r2SCAN gives Ti3Ni2IrAl3 (P-62m) a Curie point of 62 K, a mean-field estimate of the ordering temperature of 101 K, a TCW of 100 K and an energy span of the magnon dispersion of 251 meV.
r2SCAN gives Li3BC2 (P-3m1) a second-highest principal plasma energy divided by the highest of 1, a solar absorptance αs (flat surface) of 47 %, a T_vis (daylight, 10 nm thick film) of 76 %, a −ε1/ε2 at 633 nm of 1.63, a reflectance (633 nm) of 59 % and a difference in %R between polarizations (λ = 633 nm) of 67 points.
r2SCAN predicts that LiMgP (Pnma) has a hull distance of 12 meV per atom, an atomization energy per atom of 3.11 eV atom⁻¹ and a calculated density of 1.91 g/cm3.
r2SCAN+rVV10 gives Cs3Pm3NpS8 (R-3m) a net magnetic moment excluding 4f moments of 0.00 μB per formula unit.
r2SCAN+rVV10 predicts that bcc W (110) grown on trigonal Sb2Te (0001) has a separation work of 2.12 J/m², a smallest cross-interface atomic separation of 2.65 Å and a contact potential across the interface of 0.67 eV.
HSE06 gives Bi2ZnVO6 (P4mm) a computed Eg^dir of 2.62 eV and a computed band gap including spin-orbit coupling of 2.16 eV.
r2SCAN gives Y2CuAu4Al3 (P-4m2) a mean Bader basin volume V_Bader of Y of 16.4 Å^3, a mean Bader basin volume V_Bader of Cu of 14.6 Å^3, a mean Bader basin volume V_Bader of Au of 30.0 Å^3 and a mean Bader basin volume V_Bader of Al of 8.3 Å^3.
r2SCAN predicts that Ti2MoPt (Fm-3m) has a ħω_p (intraband, unscreened) of 3.38 eV, a lowest-energy plasmon of 13.47 eV, an opaque-surface solar absorptance α_sol of 38 %, a visible transmittance T_vis at a film thickness of 10 nm of 8 % and an average interband ε₂ between 800 and 2500 nm of 44.
r2SCAN+D3(BJ) predicts that BeMgCd2Se4 (P-42m) has an electron band mass of 0.17 m0.
HSE06+BSE gives CsCN (Pmmn) an EB of the lowest-lying direct exciton of 3.034 eV, an energy of the first bright exciton of 3.753 eV and an index of refraction n at a wavelength of 589 nm accounting for electron-hole attraction of 1.582.
r2SCAN+rVV10 predicts that NiSc2S4 (C2/m) (remark: not the ground state) has a V/N of 19.2 Å^3/atom.
PET-OMAD-S (machine-learned potential) gives In2AlAs3 (Imm2) a V/N of 26.3 Å^3/atom.